First-principles data

Calculations on the 119Sn Mössbauer spectrum of Sr2MgPt4Sn3 [P-4m2] with DFT-r2SCAN yield a mean isomer shift against CaSnO3 or SnO2 of 1.64 mm/s. Calculations on the 119Sn Mössbauer spectrum of LaPtCuSn2 [P21/m] with DFT-r2SCAN yield a mean isomer shift against CaSnO3 or SnO2 of 1.66 mm/s. Calculations on the 119Sn Mössbauer spectrum of IrSn4 [P3121] with DFT-r2SCAN yield a mean isomer shift against CaSnO3 or SnO2 of 2.21 mm/s. Calculations on the 119Sn Mössbauer spectrum of Sn4Te3S [R-3m] with r2SCAN+rVV10 yield a mean isomer shift against CaSnO3 or SnO2 of 3.56 mm/s. With r2SCAN+rVV10, we obtain for the 119Sn Mössbauer spectrum of CuSn2Sb3 [Cc] a mean isomer shift against CaSnO3 or SnO2 of 2.10 mm/s. Calculations on the 119Sn nuclear gamma resonance (NGR) spectrum of Sn2In2La [Cmcm] with DFT-r2SCAN yield a mean isomer shift against CaSnO3 or SnO2 of 2.46 mm/s. Calculations on the 119Sn Mössbauer spectrum of Mg2InSn3 [P4/mmm] with DFT-r2SCAN yield a mean isomer shift against CaSnO3 or SnO2 of 2.59 mm/s. Calculations on the 119Sn nuclear gamma resonance (NGR) spectrum of Sn2IrRhNb2 [Pm] with DFT-r2SCAN yield a mean isomer shift against CaSnO3 or SnO2 of 1.42 mm/s. Calculations on the 119Sn nuclear gamma resonance (NGR) spectrum of Sn4Cu3RhLa2 [P-4m2] with DFT-r2SCAN yield a mean isomer shift against CaSnO3 or SnO2 of 1.80 mm/s. With DFT-r2SCAN, we obtain for the 119Sn Mössbauer spectrum of Ba2NiPt3Sn4 [P-4m2] a mean isomer shift against CaSnO3 or SnO2 of 1.82 mm/s. Calculations on the 119Sn nuclear gamma resonance (NGR) spectrum of Sn2AgNiLa [P4/nmm] with DFT-r2SCAN yield a mean isomer shift against CaSnO3 or SnO2 of 1.77 mm/s.